1. Ca4 Ga3 Si5 (No. 25): r2SCAN unit cell volume (Z = 1) 253.6 Å³, volume per atom 21.13 Å³
2. Ca1 F1 S1 (No. 12): LDA unit cell volume 199.5 Å³, number of atoms in the cell 12
3. AgGaOS (Pmm2): PBEsol unit cell volume 67.57 Å³, number of formula units Z 1, volume per atom 16.89 Å³
4. Cl5 Hg7 In1 S6 (No. 2): HSE06+D3 unit cell volume (Z = 2) 936.7 Å³